Simulation summary

Formula; Space group; System; Method; Work function [eV]
BaAl2Ge2; I4/mmm; (103) surface; GGA-PBEsol; 3.7
Mo₄Nb; #87; (100) surface plane, 10.6 Å thick film; HSE; 4.2